Computed values

SiTe2 (space group Pa-3)
functional: LDA
conventional cell volume: 307.7 Å³
number of atoms in the cell: 12

Ti3Ni4Zn (space group C2/m)
functional: r2SCAN
conventional cell volume: 206.5 Å³
number of formula units Z: 2

NaBiTe2 (space group R-3m)
functional: HSE06
conventional cell volume (hexagonal axes): 393.0 Å³
number of formula units Z: 3
volume per atom: 32.75 Å³

RuWPt4Al8 (space group C2/m)
functional: PBEsol
conventional cell volume (28 atoms): 428.0 Å³
volume per atom: 15.28 Å³

Ca2NiIr3Sn4 (space group P-4m2)
functional: r2SCAN
conventional cell volume: 212.3 Å³
number of formula units Z: 1
volume per atom: 21.23 Å³

Ta4Co4Si7 (space group I4/mmm)
functional: r2SCAN
conventional cell volume (Z = 4): 764.4 Å³

KNaTa2O6 (space group Fm-3m)
functional: LDA
conventional cell volume: 486.3 Å³
number of atoms in the cell: 40

BiAlF6 (space group R-3)
functional: r2SCAN
conventional cell volume (hexagonal axes, 24 atoms): 331.9 Å³